Computed values

compound, space group, functional, result
Y12Co5Al, "Immm, No. 71", r2SCAN, states at the Fermi level per eV per atom of its element (Y 4d) 0.60; states at the Fermi level per eV per atom of its element (Co 3d) 0.44; states at the Fermi level per eV per atom of its element (Al 3p) 0.40
Ni3Cu, "C2/m, No. 12", r2SCAN, states at the Fermi level per eV per atom of its element (Ni 3d) 0.99; states at the Fermi level per eV per atom of its element (Cu 3d) 0.20